| crystal | space group | case | theory | remark | result | experiment |
|---|---|---|---|---|---|---|
| Nb₂TiGe₆ | #21 | - | r2SCAN | - | compression modulus 146 GPa | - |
| Cs₂Pu₃O₁₄Se₂ | #2 | - | r2SCAN+U | - | average partial charge on cesium by Bader partitioning 0.92 e; average partial charge on plutonium by Bader partitioning 2.76 e; average partial charge on selenium by Bader partitioning 2.06 e; average partial charge on oxygen by Bader partitioning -1.02 e | - |
| CaIn2O4 | Cmcm | electrons | HSE06 with spin–orbit coupling | - | thermopower S with 1e+18 carriers/cm³ at 300 K -325 μV K⁻¹; thermopower S with 1e+19 carriers/cm³ at 300 K -145 μV K⁻¹; thermopower S with 1e+20 carriers/cm³ at 300 K -38 μV K⁻¹ | - |
| SnMg₂Ca₈ | #71 | - | r2SCAN | - | Re(ε) at 633 nm -5.8; dielectric loss factor ε″ at 633 nm wavelength 8.4 | - |
| Mg₄CsPAs₂ | #123 | - | HISS | doubtful | electron effective mass 0.35 mₑ | - |
| SiGeO4 | I41md | - | r2SCAN | - | lowest ω_opt(Γ) (< 0 if imaginary) 199.3 1/cm; directionally averaged lattice thermal conductivity κ_L at 300 K 32.96 W/(m·K); lattice thermal conductivity perpendicular to the c axis at 300 K 29.16 W/(m·K); c-axis component of the lattice thermal conductivity tensor at 300 K 40.56 W/(m·K); lattice thermal conductivity (κ_xx + κ_yy + κ_zz)/3 at 300 K with one isotope per element 34.20 W/(m·K) | - |
| Ba₃U₂O₁₉As₄ | #15 | - | r2SCAN | - | energy above hull (E_hull) 0.0 meV per atom; atomisation energy per atom 5.40 eV atom⁻¹; theoretical density 5.58 g/cc; formation energy per atom including spin-orbit coupling -2.458 eV atom⁻¹ | - |
| IrSbSe | #29 | - | HSE06 | - | theoretical band gap 1.6 eV | - |
| monoclinic Ti₃Bi₄O₁₂ | - | - | r2SCAN | - | ΔH_f -2.3 eV atom⁻¹ | - |
| AgNpO₅Se | #2 | - | r2SCAN+U | - | magnetization M 0.2 μB per atom | - |
| Ir₃Ca₅O₁₂ | #189 | - | LDA | - | DOS within ~0.4 eV of E_F 0.545 states/eV per atom | - |
| Ta₂ZrHfGe₂ | #107 | - | r2SCAN | - | cell volume per atom 18 Å3/atom | - |
| Fe7C3 | P63mc | - | r2SCAN | - | shear modulus 98 GPa; Young's modulus E 259 GPa | - |
| Zn₂Rh | #63 | - | r2SCAN | metallic, and in good metals electrons carry most of the heat | bulk-to-shear modulus ratio 2.37; longitudinal sound velocity 5.13 km s⁻¹; shear sound velocity 2.66 km s⁻¹; average sound velocity 2.98 km s⁻¹; Θ_D 373 K; lower limit of lattice thermal conductivity 1.0 W/(m·K) | - |
| ZnSnAs₂ (100) [I4̄2d] with a RbMnF₃ (100) [Pm3̄m] overlayer | - | - | r2SCAN+rVV10 | - | W_sep 0.63 J m-2; shortest nearest-neighbor distance across the interface 2.11 Å; dipole-induced potential shift at the interface 0.33 eV | - |
| In₄Bi₂S₉ | #11 | electron carriers | r2SCAN with spin–orbit coupling | - | peak relaxation-time-normalized power factor at 300 K 7.6 ×10¹⁰ W/(m K² s); peak relaxation-time-normalized power factor at 600 K 12 ×10¹⁰ W/(m K² s); peak relaxation-time-normalized power factor at 900 K 14 ×10¹⁰ W/(m K² s) | - |
| ZnAg₂GeS₄ | #31 | electron carriers | r2SCAN with spin–orbit coupling | - | thermopower S with 1e+18 carriers/cm³ at 900 K -437 μV K⁻¹; thermopower S with 1e+19 carriers/cm³ at 900 K -246 μV K⁻¹; thermopower S with 1e+20 carriers/cm³ at 900 K -100 μV K⁻¹ | - |
| ZnInGaO4 | R3m | Co on Zn's site, in the growth that favours it most | r2SCAN with HSE06 band edges | - | defect formation energy at the valence band maximum (q = +3) -2.34 eV; defect formation energy at the valence band maximum (q = +2) -2.63 eV; defect formation energy at the valence band maximum (q = +1) -1.83 eV; defect formation energy at the valence band maximum (q = 0) 0.15 eV | - |
| Ti (101̄1) [P6₃/mmc] contact on LiBr (100) [Fm3̄m] | - | - | r2SCAN+rVV10 with HSE06 band edges | this method failed a lab check: a barrier's change between two metals on one substrate | barrier height Φ_Bn 1.57 eV; barrier height Φ_Bp 4.56 eV | - |
| TaCoCu4 | F-43m | on the lattice of TaIrCu4 | HSE06 | doubtful: the cells may be in different spin or electronic states, so their differences needn't come from the stated change | lowest ω_opt(Γ) (< 0 if imaginary) 86.29 1/cm | - |
| OsSr₃LiO₆ | #167 | - | r2SCAN | - | 298 K rms displacement ⟨u_c²⟩^(1/2) of lithium atoms 0.130 Å; 298 K rms displacement ⟨u_⊥c²⟩^(1/2) of lithium atoms 0.164 Å; 298 K rms displacement ⟨u_c²⟩^(1/2) of strontium atoms 0.076 Å; 298 K rms displacement ⟨u_⊥c²⟩^(1/2) of strontium atoms 0.076 Å; 298 K rms displacement ⟨u_c²⟩^(1/2) of osmium atoms 0.058 Å; 298 K rms displacement ⟨u_⊥c²⟩^(1/2) of osmium atoms 0.058 Å | - |
| RuZnAs | #129 | - | HSE06 | - | DOS within ~0.2 eV of E_F 0.333 states/eV per atom; isotropic shear modulus μ (Hill approximation) 71.52 GPa; Hill Young's modulus E_H 184.3 GPa; elastic constant C11 256.5 GPa; elastic constant C12 95.53 GPa; elastic constant C13 84.97 GPa | - |
| TaFeO₄ | #13 | - | r2SCAN+U | - | magnetization M 0.0 μB per atom | - |
| InSe | #12 | ε_[100] = +1%, uniaxial | HSE06+D3 | - | theoretical minimum direct energy gap 2.022 eV; strain-induced change in total energy 0.600 meV per atom; longitudinal stress in uniaxial tension (+) or compression (−) 0.605 GPa | unstrained InSe (rhombohedral, R3m): smallest direct gap 1.35 eV |